Simulation summary

Calculations on TiGdBa3S6 [#167] with r²SCAN+rVV10 yield a barycentre of the filled part of the Ti 3d band referenced to the valence band edge Ev of -2.70 eV, a number of electrons in occupied 3p states per S atom of 5.1 and a barycentre of the filled part of the S 3p band referenced to the valence band edge Ev of -3.04 eV.